DFT results

Formula & Functional & Remark & Result \\
\hline
Si1−xGex (x = 0.125)/Si1−xGex (x = 0.25) heterostructure on a (001) Si0.75Ge0.25 substrate & HSE06 + SOC & - & conduction-band edge of Si0.75Ge0.25 above that of Si0.875Ge0.125 0.103 eV; valence-band edge of Si0.875Ge0.125 above that of Si0.75Ge0.25 -0.080 eV; calculated band gap of Si0.875Ge0.125 0.997 eV; calculated band gap of Si0.75Ge0.25 1.020 eV \\
β-Al1.25In0.25Ga0.5O3/β-Al1.5In0.25Ga0.25O3 on β-Al1.5Ga0.5O3(−201) & a dielectric-dependent hybrid + SOC & - & conduction-band edge of β-Al1.5In0.25Ga0.25O3 above that of β-Al1.25In0.25Ga0.5O3 0.263 eV; calculated band gap of β-Al1.25In0.25Ga0.5O3 6.08 eV; calculated band gap of β-Al1.5In0.25Ga0.25O3 6.41 eV \\
ZnS1−xTex (x = 0.5625)/CdxMg1−xS (x = 0.75) heterostructure on a (110) Cd0.75Mg0.25S substrate & HSE06 + SOC & - & conduction-band edge of Cd0.75Mg0.25S above that of ZnS0.4375Te0.5625 -0.610 eV; valence-band edge of ZnS0.4375Te0.5625 above that of Cd0.75Mg0.25S 1.270 eV; calculated band gap of ZnS0.4375Te0.5625 1.941 eV; calculated band gap of Cd0.75Mg0.25S 2.601 eV \\
β-Al1.5In0.25Ga0.25O3/β-AlInxGa1−xO3 (x = 0.5) heterostructure on a (010) β-Ga2O3 substrate & a dielectric-dependent hybrid + SOC & - & conduction-band edge of β-AlIn0.5Ga0.5O3 above that of β-Al1.5In0.25Ga0.25O3 -0.911 eV; calculated band gap of β-Al1.5In0.25Ga0.25O3 6.176 eV; calculated band gap of β-AlIn0.5Ga0.5O3 5.138 eV \\
ZnxCd1−xSe (x = 0.3125)/Cd0.4375Mg0.5625S0.9375Se0.0625 heterostructure on a (001) Cd0.4375Mg0.5625S0.9375Se0.0625 substrate & HSE06 + SOC & - & conduction-band edge of Cd0.4375Mg0.5625S0.9375Se0.0625 above that of Zn0.3125Cd0.6875Se 0.578 eV; valence-band edge of Zn0.3125Cd0.6875Se above that of Cd0.4375Mg0.5625S0.9375Se0.0625 1.05 eV; calculated band gap of Zn0.3125Cd0.6875Se 1.52 eV; calculated band gap of Cd0.4375Mg0.5625S0.9375Se0.0625 3.14 eV \\
GaAs1−xSbx (x = 0.625)/InxAl1−xAs (x = 0.25) heterostructure on a (001) In0.65Ga0.35As substrate & HSE06 + SOC & - & conduction-band edge of In0.25Al0.75As above that of GaAs0.375Sb0.625 0.306 eV; valence-band edge of GaAs0.375Sb0.625 above that of In0.25Al0.75As 0.750 eV; calculated band gap of GaAs0.375Sb0.625 0.618 eV; calculated band gap of In0.25Al0.75As 1.67 eV \\
InP/CdS1−xSex (x = 0.1875) heterostructure on a (110) InP substrate & HSE06 + SOC & this method failed a lab check: barrier for electrons & conduction-band edge of CdS0.8125Se0.1875 above that of InP -0.208 eV \\
KxNa1−xNbO3 (x = 0.5)/BaTiO3 heterostructure on a (001) K0.5Na0.5NbO3 substrate & a dielectric-dependent hybrid + SOC & this method failed a lab check: barrier for electrons & conduction-band edge of BaTiO3 above that of K0.5Na0.5NbO3 0.420 eV \\
In0.125Al0.875As/Al0.375Ga0.625As0.9375Sb0.0625 on GaAs(110) & HSE06 + SOC & - & conduction-band edge of Al0.375Ga0.625As0.9375Sb0.0625 above that of In0.125Al0.875As 0.184 eV; valence-band edge of In0.125Al0.875As above that of Al0.375Ga0.625As0.9375Sb0.0625 -0.333 eV; calculated band gap of In0.125Al0.875As 1.813 eV; calculated band gap of Al0.375Ga0.625As0.9375Sb0.0625 1.664 eV \\
KTaxNb1−xO3 (x = 0.25)/LaGaO3 heterostructure on a (001) SrTiO3 substrate & a dielectric-dependent hybrid + SOC & this method failed a lab check: barrier for electrons & conduction-band edge of LaGaO3 above that of KTa0.25Nb0.75O3 2.611 eV \\
AlSb/AlxGa1−xSb (x = 0.5625) heterostructure on a (001) Al0.6875Ga0.3125Sb substrate & HSE06 + SOC & - & conduction-band edge of Al0.5625Ga0.4375Sb above that of AlSb -0.080 eV; valence-band edge of AlSb above that of Al0.5625Ga0.4375Sb -0.204 eV; calculated band gap of AlSb 1.516 eV; calculated band gap of Al0.5625Ga0.4375Sb 1.232 eV \\
LaScxIn1−xO3 (x = 0.25)/KTaO3 heterostructure on a (001) LaSc0.25In0.75O3 substrate & a dielectric-dependent hybrid + SOC & this method failed a lab check: barrier for electrons & conduction-band edge of KTaO3 above that of LaSc0.25In0.75O3 -1.811 eV \\
GaAs0.1875Sb0.8125/GaAs0.5Sb0.5 on InP(001) & HSE06 + SOC & - & conduction-band edge of GaAs0.5Sb0.5 above that of GaAs0.1875Sb0.8125 -0.189 eV; valence-band edge of GaAs0.1875Sb0.8125 above that of GaAs0.5Sb0.5 0.300 eV; calculated band gap of GaAs0.1875Sb0.8125 0.630 eV; calculated band gap of GaAs0.5Sb0.5 0.741 eV \\
InAs1−xSbx (x = 0.3125)/InAs0.125P0.5625Sb0.3125 heterostructure on a (001) GaSb substrate & HSE06 + SOC & a layer has next to no gap & conduction-band edge of InAs0.125P0.5625Sb0.3125 above that of InAs0.6875Sb0.3125 0.220 eV; valence-band edge of InAs0.6875Sb0.3125 above that of InAs0.125P0.5625Sb0.3125 0.219 eV \\
GaSb/In0.8125Ga0.1875As0.875Sb0.125 heterostructure on a (001) GaSb substrate & HSE06 + SOC & - & conduction-band edge of In0.8125Ga0.1875As0.875Sb0.125 above that of GaSb -0.875 eV; valence-band edge of GaSb above that of In0.8125Ga0.1875As0.875Sb0.125 0.427 eV; calculated band gap of GaSb 0.589 eV; calculated band gap of In0.8125Ga0.1875As0.875Sb0.125 0.141 eV \\
InxGa1−xAs (x = 0.5)/Al0.0625Ga0.9375As0.5625Sb0.4375 heterostructure on a (001) InP substrate & HSE06 + SOC & - & conduction-band edge of Al0.0625Ga0.9375As0.5625Sb0.4375 above that of In0.5Ga0.5As 0.440 eV; valence-band edge of In0.5Ga0.5As above that of Al0.0625Ga0.9375As0.5625Sb0.4375 -0.328 eV; calculated band gap of In0.5Ga0.5As 0.652 eV; calculated band gap of Al0.0625Ga0.9375As0.5625Sb0.4375 0.764 eV \\
Si1−xGex (x = 0.5)/Si1−xGex (x = 0.84375) heterostructure on a (001) Ge substrate & HSE06 + SOC & - & conduction-band edge of Si0.15625Ge0.84375 above that of Si0.5Ge0.5 0.366 eV; valence-band edge of Si0.5Ge0.5 above that of Si0.15625Ge0.84375 -0.190 eV; calculated band gap of Si0.5Ge0.5 0.668 eV; calculated band gap of Si0.15625Ge0.84375 0.844 eV \\
LaxBi1−xScO3 (x = 0.5)/LaScO3 heterostructure on a (001) PbSnO3 substrate & a dielectric-dependent hybrid + SOC & this method failed a lab check: barrier for electrons & conduction-band edge of LaScO3 above that of La0.5Bi0.5ScO3 1.559 eV \\
In0.5Ga0.5As0.9375P0.0625/InAs1−xPx (x = 0.875) heterostructure on a (001) InP substrate & HSE06 + SOC & - & conduction-band edge of InAs0.125P0.875 above that of In0.5Ga0.5As0.9375P0.0625 0.201 eV; valence-band edge of In0.5Ga0.5As0.9375P0.0625 above that of InAs0.125P0.875 0.336 eV; calculated band gap of In0.5Ga0.5As0.9375P0.0625 0.698 eV; calculated band gap of InAs0.125P0.875 1.23 eV \\
InxAl1−xAs (x = 0.75)/In0.5Al0.5As0.6875Sb0.3125 heterostructure on a (001) InP substrate & HSE06 + SOC & - & conduction-band edge of In0.5Al0.5As0.6875Sb0.3125 above that of In0.75Al0.25As 0.450 eV; valence-band edge of In0.75Al0.25As above that of In0.5Al0.5As0.6875Sb0.3125 -0.281 eV; calculated band gap of In0.75Al0.25As 0.878 eV; calculated band gap of In0.5Al0.5As0.6875Sb0.3125 1.048 eV \\
In0.9375Al0.0625As0.9375Sb0.0625/In0.8125Al0.1875As0.75Sb0.25 on GaSb(001) & HSE06 + SOC & - & conduction-band edge of In0.8125Al0.1875As0.75Sb0.25 above that of In0.9375Al0.0625As0.9375Sb0.0625 0.208 eV; valence-band edge of In0.9375Al0.0625As0.9375Sb0.0625 above that of In0.8125Al0.1875As0.75Sb0.25 -0.0723 eV; calculated band gap of In0.9375Al0.0625As0.9375Sb0.0625 0.298 eV; calculated band gap of In0.8125Al0.1875As0.75Sb0.25 0.434 eV \\
SrHfO3/LaScxY1−xO3 (x = 0.75) heterostructure on a (001) KTaO3 substrate & a dielectric-dependent hybrid + SOC & this method failed a lab check: barrier for electrons & conduction-band edge of LaSc0.75Y0.25O3 above that of SrHfO3 0.574 eV \\
InxGa1−xN (x = 0.375)/InxGa1−xN (x = 0.125) heterostructure on a (0001) In0.375Ga0.625N substrate & HSE06 + SOC & - & conduction-band edge of In0.125Ga0.875N above that of In0.375Ga0.625N 0.438 eV; calculated band gap of In0.375Ga0.625N 1.87 eV; calculated band gap of In0.125Ga0.875N 2.41 eV \\
MgSe/ZnTe heterostructure on a (001) ZnS0.25Te0.75 substrate & HSE06 + SOC & - & conduction-band edge of ZnTe above that of MgSe 0.439 eV; valence-band edge of MgSe above that of ZnTe -1.94 eV; calculated band gap of MgSe 3.52 eV; calculated band gap of ZnTe 2.02 eV \\